DFT results

r2SCAN gives CoNi2 in Immm (remark: without LO-TO splitting) a top zone-centre optical mode of 269 cm⁻¹. PET-OMAD-S (machine-learned potential) predicts that copper indium ditelluride (CuInTe2) in R3m (remark: without LO-TO splitting) has a top zone-centre optical mode of 192 cm⁻¹. r2SCAN gives NiPt5 in Cmmm (remark: without LO-TO splitting) a top zone-centre optical mode of 204 cm⁻¹. r2SCAN+U predicts that Mn3Cr(PO4)4 in Pm (remark: has imaginary modes; without LO-TO splitting) has a top zone-centre optical mode of 1200 cm⁻¹. PBEsol predicts that PbLa2SnO6 in R3 (remark: without LO-TO splitting) has a top zone-centre optical mode of 554 cm⁻¹. N12 predicts that Cu2ZnTiS4 in I-42m (remark: without LO-TO splitting) has a top zone-centre optical mode of 415 cm⁻¹. PBEsol gives In3AlP2 in Ibam (remark: without LO-TO splitting) a top zone-centre optical mode of 422 cm⁻¹. PET-OMAD-S (machine-learned potential) gives Cu3AsCl3 in Pm (remark: without LO-TO splitting) a top zone-centre optical mode of 291 cm⁻¹. LDA+SOC predicts that UReB3 in P63/mmc (+3.6% equibiaxial strain in (0001)) (remark: without LO-TO splitting) has a top zone-centre optical mode of 868 cm⁻¹. GFN1-xTB (tight binding) gives SnSi3Ge6 in Cm (at 2 GPa) (remark: without LO-TO splitting) a top zone-centre optical mode of 365 cm⁻¹. HSE06 predicts that Ta3ZrW2 in P4/mmm (+3% uniaxial strain along [001]) (remark: without LO-TO splitting) has a top zone-centre optical mode of 182 cm⁻¹. HISS gives Hf3InN in Pm-3m (remark: without LO-TO splitting) a top zone-centre optical mode of 445 cm⁻¹. r2SCAN+rVV10 gives ZrP2S6 in Fdd2 (remark: without LO-TO splitting) a top zone-centre optical mode of 619 cm⁻¹. r2SCAN+rVV10 predicts that C6H26As2Mn3N8S6 in P-1 (remark: without LO-TO splitting) has a top zone-centre optical mode of 3457 cm⁻¹. PET-MAD-S 1.6+D3(BJ) (machine-learned potential) predicts that KPbSb in P63mc (remark: without LO-TO splitting) has a top zone-centre optical mode of 153 cm⁻¹. PET-MAD-S 1.6+D3(BJ) (machine-learned potential) gives BeZn3SeTe3 in R3m (remark: without LO-TO splitting) a top zone-centre optical mode of 500 cm⁻¹.